| Formula | Symmetry | Functional | Offset of the lowest direct gap above the band gap computed with DD-r²SCANH [eV] |
|---|---|---|---|
| Ca3SnTe4 | R-3m | DD-r2SCANH with spin-orbit coupling | 0.00 |
| alpha-cristobalite SiO2 | - | DD-r2SCANH | 0.00 |
| ZnGa10Al2As2Se13 | Cm | DD-r2SCANH with spin-orbit coupling | 0.01 |
| Cd4Te3Se | Pmm2 | DD-r2SCANH with spin-orbit coupling | 0.00 |
| BiPbO2Cl | Cmcm | DD-r2SCANH with spin-orbit coupling | 0.00 |
| monoclinic GaTlSe2 | C2/c | DD-r2SCANH with spin-orbit coupling | 0.09 |
| NaI | P63/mmc | DD-r2SCANH with spin-orbit coupling | 0.00 |
| SeS | P3221 | DD-r2SCANH with spin-orbit coupling | 0.26 |